First-principles data

[LDA] ordered Zr0.5Ti0.5Si (space group Pmn21) (remark: doubtful: it includes the strain energy of another functional's geometry): formation energy from the elements = -0.91 eV per atom